Computed values

SrAg2Se2 (space group I4/mmm); BLYP; total energy with respect to the P3̄m1 structure: 96.04 meV per atom